Computed values

| formula | symmetry | method | result |
|---|---|---|---|
| Cd4 S5 Te1 Zn2 | P3m1, no. 156 | PET-OMAD-S (machine-learned potential) | unit cell volume 291.5 Å³; number of atoms in the cell 12; volume per atom 24.29 Å³ |
| Ba3 O6 Sn2 Sr1 | P-3m1, no. 164 | HSE06 | unit cell volume 240.4 Å³; number of formula units Z 1 |
| Ga6 P1 Sb5 | P3m1, no. 156 | PET-MAD-S 1.6 (machine-learned potential) | cell volume V 329.4 Å³; number of atoms in the cell 12 |
| Hf2ZrNbN4 | P-6m2 | HSE06 | unit-cell volume 90.77 Å³; number of atoms in the cell 8 |